Simulation summary

mBEEF predicts that Mg2BeO3 [Imm2, no. 44] has a conventional cell volume of 119.9 Å³, a number of formula units Z of 2 and a volume per atom of 9.994 Å³.
PBEsol gives SnZnCo2 [I4/mmm, no. 139] a volume of the unit cell (8 atoms) of 103.2 Å³.